SnNaCsF₆ in Pbcn, orthorhombic
functional: r²SCAN
cell volume (Z = 8): 1237 Å³